First-principles data

r2SCAN+rVV10 predicts that LiSrB3S6 (Cc) has an energy below which phonons contribute 90% of the ionic screening of 116 meV.